crystal & space group & method & result \\
\hline
orthorhombic CrVO4 & Cmcm & HSE06 hybrid DFT & unit cell volume (Z = 4) 276.2 Å³ \\
Tl$_{2}$ClBr & P4/mmm & GGA-PBEsol & unit cell volume 134.1 Å³; number of formula units Z 1 \\
TaCoNi & Imma & revTPSS & unit cell volume (12 atoms) 148.1 Å³ \\
K$_{2}$UO$_{4}$ & Cmmm & GAM & unit cell volume (14 atoms) 308.7 Å³ \\
SnBiSbTe$_{4}$ & R3m & DFT-LDA & unit cell volume (hexagonal axes, 21 atoms) 667.3 Å³ \\
CaAu$_{2}$HfO$_{4}$ & P2/m & r2SCAN meta-GGA & volume of the conventional unit cell 122.3 Å³; number of atoms in the cell 8 \\
NaYSnO$_{4}$ & Pnma & r2SCAN+rVV10 & conventional cell volume (Z = 4) 346.6 Å³; volume per atom 12.38 Å³ \\
Ta$_{2}$BeSi & P2$_{1}$/m & r2SCAN meta-GGA & unit cell volume (Z = 2) 111.3 Å³ \\
Ti$_{4}$N$_{3}$H & Pm-3m & r2SCAN meta-GGA & cell volume 75.12 Å³; number of atoms in the cell 8 \\
NaOH & I4$_{1}$md & r2SCAN+D3 & unit-cell volume 110.2 Å³; number of formula units Z 4 \\
Sr11GdBi11Cu12MgS36 & Pm & r2SCAN meta-GGA & unit cell volume 1614 Å³; number of formula units Z 1 \\
Ru & Fm-3m & GGA-PBEsol & cell volume V 53.50 Å³; number of atoms in the cell 4 \\
K3Mn2SnCl9 & P-3m1 & r2SCAN+U+rVV10 & cell volume 414.4 Å³; number of formula units Z 1 \\
Li3TbTe3 & R-3 & r2SCAN+rVV10 & cell volume (hexagonal axes) 1152 Å³; number of atoms in the cell 42; volume per atom 27.42 Å³ \\
Ta$_{3}$Ru$_{4}$Cd$_{2}$ & I4/mmm & r2SCAN meta-GGA & unit cell volume 297.2 Å³; number of formula units Z 2 \\
Sr$_{2}$Zr$_{7}$O$_{16}$ & R-3 & r2SCANh & unit-cell volume (hexagonal axes, Z = 3) 951.0 Å³ \\
LaYCu$_{10}$ & Pmmm & r2SCAN meta-GGA & cell volume (12 atoms) 180.4 Å³ \\
V$_{2}$CrO$_{6}$ & I-42m & GGA-PBE & unit cell volume 185.1 Å³; number of formula units Z 2 \\
ZnIn3AsSe4 & P1 & PBEsol+D3 & conventional cell volume 237.0 Å³; number of atoms in the cell 9 \\
HfZrSnS$_{6}$ & R-3 & r2SCAN+D3(BJ) & volume of the unit cell (hexagonal axes) 1229 Å³; number of atoms in the cell 54 \\
Sr$_{3}$Ga$_{3}$Ge$_{2}$TaO$_{14}$ & P321 & HSE06 hybrid DFT & unit cell volume (23 atoms) 314.1 Å³; volume per atom 13.65 Å³ \\
SnHfO$_{4}$ & Cmmm & DFT-LDA & unit cell volume (12 atoms) 144.0 Å³ \\
K$_{3}$Ag$_{2}$O$_{4}$ & Cmcm & r2SCAN meta-GGA & cell volume V (36 atoms) 672.1 Å³; volume per atom 18.67 Å³ \\
ZrNb$_{2}$N$_{3}$ & Immm & BLYP & cell volume (Z = 2) 141.5 Å³ \\
NiCu$_{3}$ & Pmmm & RPBE & unit cell volume (4 atoms) 48.27 Å³ \\
AlTlBi$_{2}$ & I-42d & MS-B86bl & cell volume 588.3 Å³; number of formula units Z 4 \\
Cs$_{2}$Ca$_{6}$Au$_{2}$PbSb$_{3}$ & P4mm & r2SCAN+rVV10 & volume of the unit cell 459.5 Å³; number of formula units Z 1 \\
B11 TiAg & P4/nmm & r2SCAN meta-GGA & unit cell volume (Z = 2) 68.52 Å³ \\
C$_{2}$H$_{3}$AgClN & P2$_{1}$/m & r2SCAN+D3(BJ) & unit cell volume 208.7 Å³; number of atoms in the cell 16 \\
KNaCaSn & F-43m & r2SCAN meta-GGA & cell volume (16 atoms) 489.9 Å³; volume per atom 30.62 Å³ \\
antifluorite Li2S & Fm-3m & WC & cell volume (Z = 4) 187.0 Å³ \\
RbFeSe$_{2}$ & C2/c & r2SCAN+rVV10 & cell volume 464.3 Å³; number of atoms in the cell 16; volume per atom 29.02 Å³ \\